Computed values

orthorhombic MgSc₅Cu₃Ni₃ (space group Imm2, orthorhombic) was studied in PBEsol, where its density of states within about 0.4 eV of the Fermi energy equals 0.658 states/eV per atom and its excess enthalpy over a mechanical mixture of Immm MgSc₅Cu₆ and Immm MgSc₅Ni₆ equals -0.495 meV atom⁻¹. Within HSE06, wurtzite InP (space group P6₃mc, hexagonal) (-2.4% [112̄0] uniaxial strain, lateral dimensions fixed) is found to have an average distance from each atom to its closest neighbor of 2.528 Å, a shortest In–X distance (X in the first shell) of 2.528 Å and a largest In–ligand distance in the first coordination shell of 2.547 Å. orthorhombic VMnCr (space group Cmmm, orthorhombic) (superlattice with 1/1 periodicity) was studied in PET-OMat-S (machine-learned potential), where its bulk elastic modulus equals 202 GPa. Within r2SCAN+rVV10, tetragonal CuIn₅Se₄S₄ (space group P4̄2m, tetragonal) (remark: without LO-TO splitting) is found to have a highest phonon wavenumber at q = 0 (without LO–TO splitting) of 359 cm-1. Within r2SCAN+U, monoclinic Cu₃Zn₃(AsO₄)₄ (space group P2₁/c, monoclinic) is found to have a saturation magnetization of 0.037 T. Within r2SCAN+rVV10, rhombohedral Na₄Y₃ScTe₈ (space group R3̄m, rhombohedral) is found to have a calculated band gap including spin-orbit coupling of 1.01 eV. Within r2SCAN, monoclinic Sn₅VO₃ (space group P2₁, monoclinic) is found to have a largest site-resolved magnetic moment of 0.68 μ_B, a saturation magnetization of 0.00 T, an absolute value of the spin polarization at EF of 0.00 % and an energetic preference for ferromagnetism over the lowest-lying alternative ordering of -7 meV per magnetic atom. Within r2SCAN, GeS2 (space group Cmcm) is found to have a G of 35 GPa and a Young's modulus (Y) of 86 GPa. As measured, GeS2 (amorphous) has a shear modulus of 8.9 GPa and a Young's modulus of 20 GPa. Within r2SCAN+U, monoclinic Cu₅V₂O₁₀ (space group P2₁/c, monoclinic) is found to have a theoretical density of 4.88 g/cc and an energy above the convex hull of competing phases of 9 meV atom⁻¹. Experimentally, Cu5V2O10 (P21/c) has a density of 5 g/cm³ (stoiberite, synthetic, specific gravity). monoclinic Zr₃Fe₄As₄ (space group Pm, monoclinic) was studied in r2SCAN, where its shortest Fe–As distance equals 2.45 Å and its shortest Zr–As distance equals 2.65 Å. rhombohedral Sc₈CTe₄S₃ (space group R3̄m, rhombohedral) was studied in r2SCAN, where its imaginary part of the interband dielectric function at 3 eV equals 7.9 and its imaginary part of the interband dielectric function at 5 eV equals 8.2. beta-FeMoO₄ was studied in r2SCAN+U, where its E_above_hull equals 19 meV atom⁻¹ and its theoretical density equals 4.33 g/cc. Experimentally, it has a density of 4.368 g/cm³ (β (MnMoO4 type, monoclinic), X-ray density). Within TM, rhombohedral Pb₃Sn₂SeTe₄ (space group R3̄m, rhombohedral) is found to have an atomic volume of 31.7 Å3/atom. Sr2Fe2OS2F2 (space group I4/mmm) was studied in r2SCAN shifted to the HSE06 gap, where its long-wavelength limit of the optical refractive index n∞ equals 2.07, its electronic dielectric constant equals 4.30, its index of refraction at 589 nm equals 2.15, its long-wavelength birefringence equals 0.185, its birefringence at a wavelength of 589 nm equals 0.235 and its νd equals 18. monoclinic Ba₂Co(BO₃)₂ (space group C2/m, monoclinic) was studied in r2SCAN+U, where its G equals 29.9 GPa, its Young's modulus (Y) equals 78.5 GPa, its Poisson ratio (ν) equals 0.31, its theoretical density equals 5.09 g/cc, its bulk modulus (K) equals 58.2 GPa and its universal anisotropy index (5G_V/GR + KV/KR − 6) equals 2.1. Within HSE06, orthorhombic Ba₂CaO₃ (space group Immm, orthorhombic) is found to have an atomic volume of 18.6 Å3/atom. Within r2SCAN, tetragonal TaMnPt₁₄ (space group P4/mmm, tetragonal) is found to have a principal EFG component Vzz at the Ta site of -5.40 ×10²¹ V/m², a ηQ(Ta) of 0.00, an unsigned quadrupole coupling constant (QCC) of Ta of 414 MHz, a highest zero-field quadrupole resonance frequency of the Ta nuclei of 88.7 MHz, a principal EFG component Vzz at the Mn site of -0.48 ×10²¹ V/m² and a ηQ(Mn) of 0.00. Within r2SCAN+rVV10, tetragonal Ra(OH)Cl·2H₂O (space group P4/nmm, tetragonal) is found to have an E_above_hull of 0.0 meV atom⁻¹, a cohesive energy of 3.93 eV/atom, a theoretical density of 4.37 g/cc and a SOC-corrected formation energy of -1.604 eV/atom. tetragonal Zn₅S₂SeTe₂ (space group I4̄m2, tetragonal) was studied in PBEsol, where its ΔEf equals -0.58 eV/atom. trigonal Rb₃AgCd₂F₉ (space group P3̄m1, trigonal) was studied in r2SCAN, where its mean-field estimate of the ordering temperature equals 225 K, its Curie–Weiss temperature equals 225 K and its magnon bandwidth W equals 178 meV. TiNb2S4 (space group C2/m) was studied in HSE06, where its calculated Eg equals 0.00 eV. Within r2SCAN, monoclinic LaMn₂AsN₂ (space group P2₁/m, monoclinic) is found to have a net magnetic moment μ of 0.00 μ_B/atom. rhombohedral CsK₂UF₆ (space group R3, rhombohedral) was studied in r2SCAN+U, where its electron band mass equals 0.61 m0. Within r2SCAN, hexagonal YScGa (space group P6̄2m, hexagonal) is found to have a Fermi-level density of states of 0.53 per eV per atom. CuAu-type CuInTe₂ was studied in r2SCAN+rVV10, where its E_above_hull equals 0.0 meV atom⁻¹, its cohesive energy equals 3.28 eV/atom, its theoretical density equals 6.03 g/cc and its SOC-corrected formation energy equals -0.322 eV/atom. Measurements on CuInTe2 (I-42d) find a cohesive energy of 2.78 eV per atom (heat of atomization) and a formation enthalpy of -107.1 kJ/mol. Measurements on CuInTe2 (chalcopyrite, I-42d) find a density of 6.1 g/cm³. Within r2SCAN+rVV10, the In (101)/NdS (100) interface is found to have a work of separation W_sep of 1.04 J/m², a closest atomic contact across the interface of 3.30 Å and a Φ(In) − Φ(NdS) of 1.57 eV. Within r2SCAN, tetragonal NaAlSn₂Sb₄ (space group I4̄, tetragonal) is found to have a theoretical density of 4.62 g/cc and a cohesive energy of 2.74 eV/atom. Within r2SCAN+rVV10, Zn3Bi (space group P3) is found to have a net magnetic moment μ of 0.00 μ_B/atom. Within r2SCAN + spin-orbit coupling, electrons in Y3CuSiS7 (space group P63) is found to have a thermopower S with 1e+18 carriers/cm³ at 900 K of -644 μV K⁻¹, a thermopower S with 1e+19 carriers/cm³ at 900 K of -446 μV K⁻¹, a thermopower S with 1e+20 carriers/cm³ at 900 K of -249 μV K⁻¹ and a thermopower S with 1e+21 carriers/cm³ at 900 K of -61 μV K⁻¹. orthorhombic BaY₂ZnO₅ (space group Pnma, orthorhombic) was studied in r2SCAN+rVV10, where its theoretical density equals 6.19 g/cc, its energy above the convex hull of competing phases equals -2 meV atom⁻¹ and its cohesive energy equals 6.19 eV/atom. orthorhombic BiCuTe₂ (space group Pnma, orthorhombic) was studied in r2SCAN+rVV10, where its net magnetic moment μ equals 0.00 μ_B/atom. tetragonal HfZr₂Ga (space group P4/mmm, tetragonal) was studied in r2SCAN, where its principal EFG component Vzz at the Hf site equals -7.16 ×10²¹ V/m², its ηQ(Hf) equals 0.00, its unsigned quadrupole coupling constant (QCC) of Hf equals 583 MHz, its highest zero-field quadrupole resonance frequency of the Hf nuclei equals 125 MHz, its principal EFG component Vzz at the Zr site equals -1.56 ×10²¹ V/m² and its ηQ(Zr) equals 0.24.